Task: estimate the r2SCAN+SOC result for Ta5W3 (P4/mmm).
Answer: cell volume (8 atoms) 136.9 Å³ and volume per atom 17.11 Å³

Q: What does PET-MAD-S 1.6 (machine-learned potential) give for TaAs2 (C2/m)?
A: The unit-cell volume is 217.7 Å³ and the number of formula units Z is 4.